## hcp iron (Fe) (P63/mmc), sheared by +2.25% between the [0001] and [1-100] axes
PBEsol+DMFT results
electronic heat capacity coefficient γ: 4.240 mJ/(mol K²)
measured: unstrained Fe (α, Im-3m): Sommerfeld coefficient = 4.98 mJ/(mol K²) (low-temperature specific heat)

## tetragonal Al1 Co5 Cu1 (I4mm), -0.8% equibiaxial strain in (001)
PBEsol+DMFT results
electronic heat capacity coefficient γ: 66.507 mJ/(mol K²)

## L21 NbCo2Ga
PBEsol+DMFT results
electronic heat capacity coefficient γ: 26.556 mJ/(mol K²)

## SrCuBr4 (I4/mcm)
PBEsol+DMFT results
electronic heat capacity coefficient γ: 11.262 mJ/(mol K²)

## tetragonal Cu1 Ge1 O1 S1 (P4/nmm)
PBEsol+DMFT results
electronic heat capacity coefficient γ: 3.588 mJ/(mol K²)

## tetragonal In5 Ni4 (I4/mmm)
PBEsol+DMFT results
electronic heat capacity coefficient γ: 16.137 mJ/(mol K²)

## tetragonal Co2 Cu1 Pt1 (P4mm), constrained to the Co2NiCu lattice
PBEsol+DMFT results
electronic heat capacity coefficient γ: 34.388 mJ/(mol K²)

## tetragonal NbRu
PBEsol+DMFT results
electronic heat capacity coefficient γ: 6.524 mJ/(mol K²)

## tetragonal C1 Cr2 Ge2 La1 (P4/mmm)
PBEsol+DMFT results
electronic heat capacity coefficient γ: 40.704 mJ/(mol K²)

## orthorhombic N4 Sc1 V3 (Cmmm)
PBEsol+DMFT results
electronic heat capacity coefficient γ: 19.976 mJ/(mol K²)

## hexagonal Li1 Pd2 Zr1 (P63/mmc)
PBEsol+DMFT results
electronic heat capacity coefficient γ: 4.844 mJ/(mol K²)

## orthorhombic Nb1 Pd2 (Immm)
PBEsol+DMFT results
electronic heat capacity coefficient γ: 4.521 mJ/(mol K²)

## tetragonal Co1 Ni4 (I4/m), (110) surface, 7.8 Å thick film
PBEsol+DMFT results
electronic heat capacity coefficient γ: 130.85 mJ/(mol K²)

## Mo3Al4 (I4/mmm), on the lattice of Fe3Al4
PBEsol+DMFT results
electronic heat capacity coefficient γ: 12.691 mJ/(mol K²)

## Zr2RuPt3Si4 (P-4m2), at 5 GPa
PBEsol+DMFT results
electronic heat capacity coefficient γ: 7.90 mJ/(mol K²)

## Co2Al2Si (P-3m1), +2% uniaxial strain along [0001]
PBEsol+DMFT results
electronic heat capacity coefficient γ: 8.675 mJ/(mol K²)

## TiC (Cmmm)
PBEsol+DMFT results
electronic heat capacity coefficient γ: 1.496 mJ/(mol K²)
measured: TiC (B1 (NaCl type), Fm-3m): Sommerfeld coefficient = 0.51 mJ/(mol K²)

## TaMoCo3Al3 (Pmm2)
PBEsol+DMFT results
electronic heat capacity coefficient γ: 47.456 mJ/(mol K²)

## rhombohedral Mo6 Ta1 (R-3), (11-20) surface, 5.9 Å thick film
PBEsol+DMFT results
electronic heat capacity coefficient γ: 26.523 mJ/(mol K²)

## V6Ga2C (I4/mmm)
PBEsol+DMFT results
electronic heat capacity coefficient γ: 32.013 mJ/(mol K²)

## monoclinic Pd3 Sb4 (C2/m), under 7.5 GPa pressure
PBEsol+DMFT results
electronic heat capacity coefficient γ: 6.328 mJ/(mol K²)

## trigonal S3 Se3 V1 Zr2 (P3m1)
PBEsol+DMFT results
electronic heat capacity coefficient γ: 31.167 mJ/(mol K²)

## HfIrCoAl (F-43m), (110) surface, 6.5 Å film
PBEsol+DMFT results
electronic heat capacity coefficient γ: 8.364 mJ/(mol K²)

## rhombohedral Co1 Ni1 Si2 Zr2 (R-3m)
PBEsol+DMFT results
electronic heat capacity coefficient γ: 9.900 mJ/(mol K²)